Calculated properties

crystal  symmetry  case  method  remark  result
AlGa₄In  C2/m  -  r2SCAN  -  permittivity at 633 nm (ε1) -27; permittivity at 633 nm (ε2) 29
PtS₂  R3̄m  -  r²SCAN+rVV10  -  mean Bader charge (Pt) 0.54 e; mean Bader charge (S) -0.27 e
CuCsPTe₂Se  P2₁/c  -  HSE06  -  calculated band gap 1.58 eV
kesterite ZnAg₂GeS₄  -  -  AMSET without the carriers' screening of phonons (r²SCAN's bands fitted to HSE06's, with spin-orbit coupling)  -  mobility of holes at 600 K by AMSET 5 cm²/(V s); peak power factor with holes at 600 K by AMSET 11.6 μW/(cm K²); Seebeck coefficient with 10¹⁹ holes per cm³ at 600 K by AMSET 528 μV/K; peak figure of merit with holes at 600 K for an assumed lattice 0.50; mobility of holes at 600 K by AMSET along the second-best axis 5 cm²/(V s); rate at which polar phonons scatter holes in the pure crystal at 600 K 223.6 per ps
Be₂CaAs₂  P3̄m1  hole carriers  r²SCAN with spin–orbit coupling  The undoped crystal's own electrons and holes change the coefficient by 10 μV/K or more up to 10¹⁸ per cm³ at 900 K, and the second set's often at heavier doping and lower temperature too. Those values hang on the gap, and on giving electrons and holes the same relaxation time. r2SCAN usually makes a gap too narrow. HSE06 gives these bands a gap of 1.14 eV  Seebeck coefficient at 900 K (doping 1e+18 per cm³) 372 μV/K; Seebeck coefficient at 900 K (doping 1e+19 per cm³) 346 μV/K; Seebeck coefficient at 900 K (doping 1e+20 per cm³) 181 μV/K
film of Li₃Sb(100) [Fm3̄m] on MgO(100) [Fm3̄m]  -  -  r²SCAN+rVV10  -  work of separation 0.78 J/m²; shortest distance across 1.93 Å; interface dipole 0.66 eV
Sn₂Cu₂Ca₃P₄  P3̄m1  -  HSE06  -  calculated least direct gap 0.94 eV; calculated band gap with spin-orbit coupling 0.23 eV; calculated least direct gap with spin-orbit coupling 0.92 eV
CsLiIrF6  P312  -  r2SCAN  -  electron density of states mass 14 m_e; effective density of conduction states at 300 K 1.3e+21 per cm³; distance to the next conduction band of its spin 2.78 eV; distance to the conduction bottom of the other spin 2.63 eV; hole mass 40 m_e; hole density of states mass 14 m_e
SrFeIO6  P312  -  HSE06  -  calculated band gap 3.41 eV
Fe₂YC₂  Fddd  -  r2SCAN  -  electrons per atom (filled shells, Y 4d) 2.1; electrons per atom (filled shells, Fe 3d) 6.8; band centre from the Fermi level (filled shells, Fe 3d) -2.58 eV; electrons per atom (filled shells, C 2p) 3.3; band centre from the Fermi level (filled shells, C 2p) -4.95 eV
Ni₅HfSb  P4/mmm  -  r2SCAN  -  mean Bader basin volume (Hf) 12.0 Å³; mean Bader basin volume (Ni) 13.1 Å³; mean Bader basin volume (Sb) 20.7 Å³
1L arsenene/Fe(110)  -  -  r²SCAN+rVV10  -  unrelaxed work of separation 1.799 J/m²; spacing 2.198 Å; work function of the contact 4.952 eV; change of vacuum level on adding the sheet -0.466 eV
MgTl₆Cl₈  Fm3̄m  -  r²SCAN+rVV10  -  field gradient Vzz (Tl) 8.23 ×10²¹ V/m²; field gradient's asymmetry (Tl) 0.41; field gradient Vzz (Mg) 0.00 ×10²¹ V/m²
Hf2CrMn3  R-3m  -1.5% uniaxial strain along [1-100]  r2SCAN  doubtful  density of states within about 0.2 eV of the Fermi level 0.602 states/eV per atom; spin polarisation near the Fermi level 5.11 %; largest spin moment on one atom 2.691 μB; energy relative to the unstrained cell 2.382 meV/atom; uniaxial stress, positive in tension -3.344 GPa
Ga₂ZnPtSc₄  R3̄m  -  r2SCAN  -  resistivity times mean free path along worst axis 18.9 ×10⁻¹⁶ Ω m²
ScCuBa₂O₄  P4/mmm  -  r2SCAN  -  calculated band gap 2.37 eV
Ca2MgSbN  P4/mmm  holes  HSE06 with spin–orbit coupling  -  Seebeck coefficient at 900 K (doping 1e+18 per cm³) 24 μV/K; Seebeck coefficient at 900 K (doping 1e+19 per cm³) 67 μV/K; Seebeck coefficient at 900 K (doping 1e+20 per cm³) 118 μV/K
AgAl3As2Te2  P-4m2  O on As's site, in the growth that favours it most  r²SCAN+rVV10 with HSE06 band edges  -  formation energy with Fermi level at valence band top (charge +1) 2.62 eV; formation energy with Fermi level at valence band top (charge -1) 3.60 eV
Li3Pm2TbSe6  C2/m  -  r2SCAN  -  nearest neighbours (Li–Se) 2.84 Å; nearest neighbours (Tb–Se) 2.87 Å; nearest neighbours (Pm–Se) 2.93 Å
TiZnAg₂S₄  I4̄  -  HSE06  -  calculated band gap 2.12 eV
W₂ZnCuO₈  P1̄  -  r²SCAN+U  -  energy of formation -1.91 eV/atom
NiIn₂Co₅  R3m  -2% biaxial strain in the (10-10) plane  HISS  doubtful: the cells may be in different spin or electronic states, so their differences needn't come from the stated change  density of states within about 0.2 eV of the Fermi level 0.228 states/eV per atom; spin polarisation near the Fermi level -7.50 %; largest spin moment on one atom 2.458 μB
HfY₅  Cmmm  -  r2SCAN  -  volume 31.0 Å³/atom
K₂MgWO₁₀P₂  P4₁2₁2  -  r2SCAN  -  mean Bader basin volume (K) 20.0 Å³; mean Bader basin volume (Mg) 4.6 Å³; mean Bader basin volume (W) 8.9 Å³; mean Bader basin volume (P) 2.8 Å³; mean Bader basin volume (O) 15.9 Å³
GaInZnO₄  R3m  In-site Ca (Ca(In))  DD-RSH-CAM  further charges may be stable  zero phonon line (electron capture at charge 0) 2.87 eV; relaxation energy (electron capture at charge 0) 1.32 eV; mean phonon energy (electron capture at charge 0) 44 meV; lower bound on the Huang Rhys factor (electron capture at charge 0) 30.0; classical barrier to nonradiative capture (electron capture at charge 0) 0.46 eV; emission peak if radiative (electron capture at charge 0) 1.55 eV
CdTlSeCl  P3m1  -  r²SCAN+rVV10 shifted to the HSE06 gap  -  refractive index at 589 nm (across c) 2.58; refractive index at 589 nm (along c) 2.46
CdCa₂P₂  Cmc2₁  -  optB86b-vdW  -  density 3.65 g/cm³; energy above competing phases -39 meV/atom
C6H7Cl2N  P21/c  -  r²SCAN+rVV10  -  energy above hull 195 meV/atom; cohesive energy 4.57 eV/atom; density 1.53 g/cm³
CdBa₂F₆  P3̄m1  -  r²SCAN+D4  -  static permittivity 26.2
ferropseudobrookite (Ti₂FeO₅)  -  -  r²SCAN+U  without scattering by spins  lattice thermal conductivity along a at 300 K by the Boltzmann equation in r2SCAN+U 8.33 W/(m K); lattice thermal conductivity along b at 300 K by the Boltzmann equation in r2SCAN+U 7.46 W/(m K); lattice thermal conductivity along c at 300 K by the Boltzmann equation in r2SCAN+U 7.43 W/(m K); lattice thermal conductivity in its best direction at 300 K by the Boltzmann equation in r2SCAN+U 8.33 W/(m K)
MgIn4  P4/mmm  -  r2SCAN  -  permittivity at 633 nm (ε1) -42; permittivity at 633 nm (ε2) 14
Nb2C  Pnma  (001) surface, ending in half a plane of Nb over C, C and 4 Nb  r2SCAN  -  work function 3.68 eV